r2SCAN+SOC run on Sb4 Ta1 V4 (space group I4/m, #87) finished: E_MCA = 0.48 meV per magnetic atom
r2SCAN+SOC run on Fe1 Ir1 Zr1 (space group Imma, #74) finished: E_MCA = 0.13 meV per magnetic atom